Calculated properties

Cs3K2SnP3 (P21/c), temperature: 300
functional: r2SCAN+rVV10
lattice thermal conductivity along the c axis at 300 K (BTE, r2SCAN): 0.44 W m-1 K-1